| compound | space group | case | functional | remark | result |
|---|---|---|---|---|---|
| NaSmSe₂ | R3̄m, No. 166 | - | r2SCAN+rVV10 | - | mean Na Bader volume 9.6 Å^3; mean Sm Bader volume 18.4 Å^3; mean Se Bader volume 38.3 Å^3 |
| HoBiO₃ | R3c, No. 161 | - | r2SCAN | - | mass density 8.95 g/cc; energy relative to the most stable decomposition products 60 meV per atom |
| AlN | F4̄3m, No. 216 | aluminum-on-nitrogen antisite defect | r2SCAN with HSE06 band edges | further charges may be stable | donor ionization energy (0/1+) 0.69 eV; acceptor ionization energy (1−/0) 3.87 eV; (1−/0) defect level below the bottom of the conduction band 0.69 eV |
| Hf₃SiO₈ | I4̄2m, No. 121 | - | HSE06 | - | calculated Eg (direct) 6.57 eV; calculated band-gap energy (incl. SOC) 6.31 eV |
| ordered Sn₀.₅Ge₀.₅ | Imm2, No. 44 | +1.12% shear strain between [010] and [100] | r2SCAN | - | frequency of the lowest Γ-point optical mode (negative values denote imaginary frequencies) 37.34 cm^-1 |
| MnAl | - | (100) film, about 8 Å thick (on the ordered crystal's own axes), with In for the outermost Al | r2SCAN | doubtful | work function Φ 4.28 eV |
| Ti₇SiN₈ | Fm3̄m, No. 225 | - | r2SCAN | - | L* (CIELAB colour) 85; CIELAB a* -5; CIELAB yellow-blue coordinate b* 29; chroma (C*ab) 29 |
| Ac₃Al₄Sn₂ | C2/m, No. 12 | - | r2SCAN | - | electric field gradient Vzz at Sn -6.93 ×10²¹ V/m²; tin electric field gradient (EFG) asymmetry parameter 0.00 |
| (100)-oriented baddeleyite-type NbON surface | P2₁/c, No. 14 | O-terminated, with Nb beneath | r2SCAN | - | occupied surface-state level above the bulk VBM 0.16 eV; directionally averaged tensile surface stress 0.5 N/m |
| TaNbSn4 | I4/mcm | - | r2SCAN | - | formation energy from the elements 0.02 eV atom⁻¹ |
| (N₂H₆)(HPO₃F)₂ | C2/c, No. 15 | - | r2SCAN+rVV10 | - | ΔE_hull 63 meV per atom; atomization energy per atom 4.15 eV atom⁻¹; mass density 2.03 g/cc |
| NaSi | C2/c, No. 15 | electrons | r2SCAN with spin–orbit coupling | - | maximum S²σ/τ at room temperature for abs(S) ≥ 100 μV/K 23 ×10¹⁰ W/(m K² s) |
| MgHgZn₂Te₂Se₂ | C2, No. 5 | - | SevenNet-0 (machine-learned potential) | - | incompressibility 43 GPa |
| Ca2B8O13(OH)2 | P-1 | - | r2SCAN | - | mean Ca Bader volume 12.1 Å^3; mean H Bader volume 2.1 Å^3; mean B Bader volume 1.4 Å^3; mean O Bader volume 14.7 Å^3 |
| (100)-oriented antiperovskite Sr₃SnO surface | - | terminated by a half-occupied layer of Sr₂O, with SrSn beneath | r2SCAN+rVV10 | - | O surface-atom displacement along the outward normal, referenced to the slab center -0.20 Å; Sr surface-atom displacement along the outward normal, referenced to the slab center -0.19 Å |
| Na₂CuF₆ | P2₁/c, No. 14 | - | r2SCAN | - | highest spin moment in any atom-centred sphere 0.54 μ_B; avg. spin splitting (VBM − 1 eV to VBM) 0.009 eV; average spin splitting in the lowest 1 eV of unoccupied states 0.001 eV; min E(other magnetic orders) − min E(altermagnetic orders) 0.0 meV per magnetic atom |
| Ba3EuH4Cl4 | I4mm | - | LDA+U | - | net magnetic moment μ 0.58 μ_B/atom |
| CaBi₂S₄ | Cmcm, No. 63 | - | PBEsol | without LO-TO splitting | maximum zone-center phonon frequency (no LO-TO splitting) 292 cm^-1 |
| Sr₃Cd₈Ge₄ | I4/mmm, No. 139 | - | r2SCAN | - | 400–700 nm absorption cross section per volume of a sphere in water in the small-particle limit 12 μm²/μm³; 700–1350 nm absorption cross section per volume of a sphere in water in the small-particle limit 7.0 μm²/μm³ |
| amorphous Ti58Nb23Bi14Si5 oxide | - | - | r2SCAN+rVV10 | a learned potential made the glass | minimum thermal conductivity κ_min at room temperature from the Cahill model 0.96 W/(m·K); high-temperature limit of the Cahill-Pohl minimum thermal conductivity 1.1 W/(m·K); vL 5.00 km s⁻¹; vT 2.72 km s⁻¹ |
| Ge₄SSe₂Te | P4mm, No. 99 | - | PET-MAD-S 1.6 (machine-learned potential) | without LO-TO splitting | maximum zone-center phonon frequency (no LO-TO splitting) 260 cm^-1 |
| AgBiZrS₄ | Imma, No. 74 | - | r2SCAN | - | ⟨ħω_LO⟩ 31 meV |
| Li₃FeN₂ | I4̄2d, No. 122 | - | r2SCAN | - | largest atomic magnetic moment 3.22 μ_B; Js 0.00 T; energy by which FM order is favored over the best competing order -646 meV per magnetic atom |
| BiFe₃O₆ | Pc, No. 7 | - | r2SCAN+U+rVV10 | - | largest atomic magnetic moment 3.92 μ_B; Js 0.00 T; energy by which FM order is favored over the best competing order -225 meV per magnetic atom |